Simulation summary

[optB88-vdW] tetragonal BaPtGa₃ in I4mm, No. 107, neutral Ga on the Pt site (Ga_{Pt}), 25-atom cell, chemical potentials of the pure elements (remark: doubtful: it includes the strain energy of another functional's geometry): E_f = 1.03 eV
[DFT-PBEsol] tetragonal MgNbPt₂ in P4/mmm, No. 123, neutral H interstitial (Hᵢ), 32-atom cell, chemical potentials of the pure elements: E_f = 0.12 eV
[DFT (r2SCAN)] orthorhombic VIr₂Al₈ in Immm, No. 71, neutral vanadium monovacancy (v_{V}), V-rich conditions: E_f = 1.51 eV
[DFT (r2SCAN)] Mg7Al22O40 in Cm, neutral O vacancy, site 2a at 0.49 0 0.43, O-rich: E_f = 6.54 eV
[PET-OMat-S (machine-learned potential)] triclinic TiMo₂NbC₄ in P1̄, No. 2, neutral Nb on the Mo site (Nb_{Mo}), 32-atom cell, chemical potentials of the pure elements: E_f = -0.99 eV
[hybrid DFT (HSE06)] HfTi2Ni2Si3 in Pm, neutral Ni-on-Ti antisite (9-fold site), 32-atom cell, from the pure elements (remark: doubtful: it includes the strain energy of another functional's geometry): E_f = 0.77 eV
[DFT (r2SCAN)] trigonal Ac₃Al₂RhO₉ in P3̄m1, No. 164, neutral Al monovacancy (V_{Al}), Al-rich conditions: E_f = 8.35 eV
[DFT (r2SCAN)] orthorhombic Ti₃O₃N₂ in Cmcm, No. 63, neutral O monovacancy (V_{O}), 8f site at (0, 0.04, 0.12), O-rich conditions: E_f = 5.00 eV
[mBEEF] WPtAl in I-4m2, neutral C interstitial, 24-atom cell, from the pure elements (remark: doubtful: it includes the strain energy of another functional's geometry): E_f = 1.35 eV
[r2SCAN+U] triclinic Ca₂Fe₃O₈ in P1̄, No. 2, neutral Fe monovacancy (V_{Fe}), 2i site at (0.49, 0.29, 0.02), Fe-rich conditions: E_f = 6.14 eV
[r2SCAN+rVV10] Ca5MnSe6 in C2/m, neutral Se interstitial, 36-atom cell, from the pure elements (remark: doubtful: it includes the strain energy of another functional's geometry): E_f = 1.61 eV
[hybrid DFT (HSE06)] triclinic ordered In₀.₄Ga₀.₆P₀.₈Sb₀.₂ in P1, No. 1, neutral In monovacancy (V_{In}) (site 1 of 2), 30-atom cell, chemical potentials of the pure elements (remark: doubtful): E_f = 4.21 eV
[DFT (r2SCAN)] famatinite (Cu₃SbS₄), neutral S monovacancy (V_{S}), S-rich conditions: E_f = 0.86 eV
[DFT (r2SCAN)] rhombohedral FrIBrCl in R3m, No. 160, neutral Cl self-interstitial (Clᵢ), 32-atom cell, chemical potentials of the pure elements: E_f = 0.86 eV
[DFT (r2SCAN)] trigonal Ba₃ZnNb₂O₉ in P3̄m1, No. 164, neutral Ba monovacancy (V_{Ba}), Wyckoff position 2d (1/3, 2/3, 0.34), Ba-rich conditions: E_f = 9.72 eV
[r2SCAN+rVV10] tetragonal Sr₈AuAs₅ in I4̄, No. 82, neutral Au on the As site (Au_{As}) (site 1 of 2), 28-atom cell, chemical potentials of the pure elements (remark: doubtful: it includes the strain energy of another functional's geometry): E_f = 2.37 eV
[SevenNet-0 (machine-learned potential)] tetragonal CrGaAl₂ in I4/mmm, No. 139, neutral Cr on the Ga site (Cr_{Ga}), 32-atom cell, chemical potentials of the pure elements: E_f = 0.08 eV
[DFT (r2SCAN)] tetragonal ordered Mg₀.₅Cd₀.₅SiP₂ in I4̄, No. 82, neutral Cd monovacancy (V_{Cd}), Cd-rich conditions: E_f = 3.37 eV
[HSE06+D3(BJ)] orthorhombic AuAsTe in Pca2₁, No. 29, neutral Au on the As site (Au_{As}), 24-atom cell, chemical potentials of the pure elements (remark: doubtful: it includes the strain energy of another functional's geometry): E_f = 1.49 eV
[DFT (r2SCAN)] tetragonal CuCd₂GaSe₄ in I4̄2m, No. 121, neutral Cd monovacancy (V_{Cd}), Cd-rich conditions: E_f = 2.13 eV
[hybrid DFT (HSE06)] orthorhombic CaCu₂GaGe in Imm2, No. 44, neutral Ge monovacancy (V_{Ge}), 25-atom cell, chemical potentials of the pure elements (remark: doubtful: it includes the strain energy of another functional's geometry): E_f = 1.39 eV
[DFT (r2SCAN)] cubic Ta₄Ni₂N in Fd3̄m, No. 227, neutral N monovacancy (V_{N}), N-rich conditions: E_f = 4.36 eV
[MS0] SrCa2YSe4 in P2/m, neutral Ca vacancy (site 2 of 2), 32-atom cell, from the pure elements (remark: doubtful: it includes the strain energy of another functional's geometry): E_f = 1.60 eV
[MS2] InAl2BN4 in P-42m, neutral Al-on-In antisite, 32-atom cell, from the pure elements (remark: doubtful: it includes the strain energy of another functional's geometry): E_f = -3.98 eV